First-principles data

Q: What does MACE-MPA-0 (machine-learned potential) give for intermetallic W₂Ta₃Ni (space group Cm)?
A: The cell volume V is 196.8 Å³ and the number of atoms in the cell is 12.

Task: estimate the HSE result for HgSnS (space group Pmn21).
Answer: cell volume V (Z = 2) 174.6 Å³

Q: What does MACE-MPA-0 (machine-learned potential) give for intermetallic TiV₄Pt₅ (space group P4/mmm)?
A: The cell volume V is 145.0 Å³ and the number of formula units Z is 1.

Task: estimate the GGA-PBEsol result for Nb₂AsP (space group Imm2).
Answer: cell volume V 130.7 Å³ and number of formula units Z 2